Simulation summary

Rh2IrSb in I4/mmm, #139, on the lattice of Rh2CoSb by PBEsol+DMFT => Sommerfeld coefficient γ 19.588 mJ/(mol K²)